DFT results

Task: estimate the r2SCAN+SOC result for monoclinic scandium lead germanide (Sc2PbGe) (space group Pm).
Answer: unit cell volume 88.36 Å³, number of formula units Z 1 and volume per atom 22.09 Å³

Q: What does DFT-PBEsol give for rhombohedral Ti-Nb-Fe compound Ti2Nb3Fe (space group R-3m)?
A: The unit cell volume (hexagonal axes) is 298.5 Å³ and the number of atoms in the cell is 18.

Q: What does hybrid DFT (HSE06) give for antiperovskite Ca3SnO (space group Pm-3m)?
A: The unit cell volume is 112.8 Å³, the number of atoms in the cell is 5 and the volume per atom is 22.57 Å³.

Q: What does DFT (r2SCAN) give for orthorhombic scandium yttrium aluminum nitride (Sc4YAlN6) (space group Amm2)?
A: The unit cell volume is 277.6 Å³ and the number of atoms in the cell is 24.

Task: estimate the DFT-PBEsol result for monoclinic Ba4Mg4Si3Ge (space group Pm).
Answer: unit cell volume 324.4 Å³ and number of formula units Z 1

Task: estimate the WC result for cubic yttrium indium nitride (YIn3N4) (space group Pm-3m).
Answer: unit cell volume (Z = 1) 106.9 Å³ and volume per atom 13.37 Å³

Task: estimate the r2SCAN+rVV10 result for PbCdS2 (space group Amm2).
Answer: unit cell volume (8 atoms) 189.1 Å³

Task: estimate the hybrid DFT (HSE06) result for La3ZnIn2 (space group P4/mmm).
Answer: unit cell volume (Z = 1) 177.7 Å³

Task: estimate the DFT (r2SCAN) result for monoclinic Ag-Ga compound Ag5Ga (space group C2/m).
Answer: unit cell volume (Z = 2) 204.7 Å³ and volume per atom 17.06 Å³

Task: estimate the DFT (r2SCAN) result for orthorhombic MoPt2SiGe2 (space group Pmc2_1).
Answer: unit cell volume 186.6 Å³ and number of atoms in the cell 12

Task: estimate the DFT (r2SCAN) result for monoclinic Sc10ZrO2N10 (space group C2/m).
Answer: unit cell volume (Z = 2) 542.8 Å³

Q: What does DFT-PBEsol give for monoclinic Rh-Cu compound Rh5Cu (space group C2/m)?
A: The unit cell volume is 158.8 Å³ and the number of formula units Z is 2.

Task: estimate the DFT (LDA) result for rhombohedral silver tin antimonide (AgSn2Sb) (space group R-3m).
Answer: unit cell volume (hexagonal axes) 300.5 Å³ and number of formula units Z 3

Q: What does PET-MAD-S 1.6 (machine-learned potential) give for cubic GaAl6BN8 (space group F-43m)?
A: The unit cell volume (Z = 4) is 638.6 Å³.

Q: What does PET-OMATPES (a learned potential that was trained on r2SCAN), at its own relaxed structure and not DFT's give for cubic Laves phase LaRu2?
A: The unit cell volume is 453.1 Å³ and the number of atoms in the cell is 24.

Task: estimate the hybrid DFT (HSE06) result for SrZnBiH (space group P3m1).
Answer: unit cell volume (4 atoms) 90.71 Å³ and volume per atom 22.68 Å³

Q: What does MACE-MPA-0 (machine-learned potential) give for tetragonal NaGaO2 (sodium gallate) (space group P4/mmm)?
A: The unit cell volume (4 atoms) is 41.27 Å³.

Task: estimate the DFT (r2SCAN) result for Zr3Ni2PdAl3 (space group P-62m).
Answer: unit cell volume (Z = 1) 148.6 Å³

Q: What does DFT-PBEsol give for orthorhombic gallium aluminum phosphide (GaAlP2) (space group Pmn2_1)?
A: The unit cell volume is 162.2 Å³ and the number of formula units Z is 2.

Task: estimate the DFT (r2SCAN) result for Ti5Mo3 (space group Pmm2).
Answer: unit cell volume (8 atoms) 130.8 Å³ and volume per atom 16.35 Å³

Q: What does GFN1-xTB (tight binding) give for monoclinic Mo2SSe3 (space group Cm) (remark: doubtful: it relaxed to a cell whose proportions differ from the given one's by over 8%)?
A: The unit cell volume is 235.3 Å³ and the number of formula units Z is 2.

Q: What does DFT-PBE give for Ca3Ni8Al4 (space group P63mc)?
A: The unit cell volume is 464.7 Å³, the number of atoms in the cell is 30 and the volume per atom is 15.49 Å³.

Q: What does PET-OMAD-S (machine-learned potential) give for orthorhombic In4Al2P3As3 (space group Pmm2)?
A: The unit cell volume is 299.1 Å³, the number of formula units Z is 1 and the volume per atom is 24.92 Å³.

Task: estimate the SCAN+rVV10 result for cubic Li-Zn-Sn compound LiZnSn (space group F-43m).
Answer: unit cell volume 223.4 Å³, number of formula units Z 4 and volume per atom 18.62 Å³